{"formula": "PbCdI4", "sg": "C2/m", "case": "sheet, 1 layer", "xc": "r²SCAN+D3(BJ)", "surface electron affinity [eV]": 3.7}
{"formula": "Ag8 Sc1(110)", "sg": "I4/mmm, no. 139", "case": "slab thickness = 12.2 Å", "xc": "HSEsol", "work function [eV]": 4.1}
{"formula": "hexagonal Nd(0001)/rhombohedral InGaZnO₄(112̄0)", "xc": "r²SCAN+rVV10 with HSE06 band edges", "remark": "this method failed a lab check: a barrier's change between two metals on one substrate; 4f levels left out", "electron barrier [eV]": -0.187, "hole barrier [eV]": 3.17}
{"formula": "Mo1 Nb3 W4", "sg": "Cm, no. 8", "xc": "r2SCAN meta-GGA", "lattice constant a [Å]": 5.551, "lattice constant b [Å]": 9.059, "lattice constant c [Å]": 5.571, "density [g/cm³]": 13.96, "mean distance to the nearest neighbour [Å]": 2.756, "β of the conventional cell [°]": 109.5}